Simulation summary

We ran r²SCAN on In3TlTe4 (I422, No. 97) and found that its net moment per formula unit is 0.00 μB. When Pb2CaO2Cl2 (C2/m, No. 12) is calculated with optB86b-vdW, the net moment per formula unit is 0.00 μB. When Swarts reagent (SbF3) (R3m, No. 160) is calculated with r²SCAN+rVV10, the net moment per formula unit is 0.00 μB. When ThBeAlSi2 (P3m1) is calculated with r²SCAN, the net moment per formula unit is 0.00 μB. We ran r²SCAN on Sn3Hg8Ba3 (C2/m, No. 12) and found that its net moment per formula unit is 0.00 μB. When GaTa (Cmcm, No. 63) is calculated with r²SCAN+rVV10, the net moment per formula unit is 0.00 μB. When FeRbSBr2 (Immm, No. 71) is calculated with r²SCAN+rVV10, the net moment per formula unit is 0.00 μB. We ran PBEsol on Ru4CoNi5 (P2/m) (remark: another spin order may be lower) and found that its net moment per formula unit is 3.98 μB. We ran PBE+U on Mn4V3MgO12 (R-3, No. 148) (remark: another spin order may be lower) and found that its net moment per formula unit is 21.0 μB. We ran r²SCAN on Co2MgLa2 (Cmmm, No. 65) and found that its net moment per formula unit is 0.00 μB. We ran r²SCAN+U on TaFeMn2O6 (R3, No. 146) and found that its net moment per formula unit is 5.0 μB. We ran optPBE-vdW on Ni3Ir3Mo4 (P3m1, No. 156) (remark: another spin order may be lower) and found that its net moment per formula unit is 0.55 μB. We ran r²SCAN on CaGe2As2 (R-3m, No. 166) and found that its net moment per formula unit is 0.00 μB. When Pt3S4 (Cmmm, No. 65) is calculated with r²SCAN+rVV10, the net moment per formula unit is 0.00 μB. We ran PBE on Ni2NbSi2 (I4/mmm, No. 139) and found that its net moment per formula unit is 0.00 μB. When NiPdCoMn (Pmmm, No. 47) is calculated with LDA (remark: another spin order may be lower), the net moment per formula unit is 5.43 μB. When Sn2InS4 (Cmmm, No. 65) is calculated with r²SCAN, the net moment per formula unit is 0.00 μB. When PtZrGe (Pnma, No. 62) is calculated with r²SCAN, the net moment per formula unit is 0.00 μB. When Al3Mn2 (I4/mmm, No. 139) is calculated with r²SCAN, the net moment per formula unit is 0.00 μB. When CoAlTe (C2/m) is calculated with r²SCAN+rVV10, the net moment per formula unit is 0.00 μB. We ran r²SCAN+U on NaLi3Mo2Tc2O12 (Pn-3) and found that its net moment per formula unit is 0.00 μB. When MnMgTeO6 (P312, No. 149) is calculated with PBEsol (remark: not the ground state), the net moment per formula unit is 3.00 μB. When octalithium silicate (Li8SiO6) (P6_3cm, No. 185) is calculated with HSE06, the net moment per formula unit is 0.00 μB. When Cu2Ni4Fe (C2/m, No. 12) is calculated with r²SCAN, the net moment per formula unit is 5.36 μB. We ran r²SCAN on hexagonal InSc3 and found that its net moment per formula unit is 1.9 μB. We ran HSE06 on vanadium(IV) selenide (VSe2) (P-3m1, No. 164) (remark: not the ground state; doubtful) and found that its net moment per formula unit is 1.11 μB. When CaPdCl6 (P-31c) is calculated with r²SCAN+rVV10, the net moment per formula unit is 0.00 μB. We ran r²SCAN+rVV10 on CsBa3CN5F4 (P-42m, No. 111) and found that its net moment per formula unit is 0.00 μB. When Pt6Ir3Ca2B6 (P6/mmm, No. 191) is calculated with r²SCAN, the net moment per formula unit is 0.00 μB. When Ni2Pt2Fe (R3m, No. 160) is calculated with optB88-vdW (remark: another spin order may be lower), the net moment per formula unit is 4.62 μB. We ran r²SCAN+rVV10 on TiPt2SiS6 (P2/m, No. 10) and found that its net moment per formula unit is 0.00 μB. We ran r²SCAN+rVV10 on phosphorus(III) oxide (P4O6) (I-43m, No. 217) and found that its net moment per formula unit is 0.00 μB.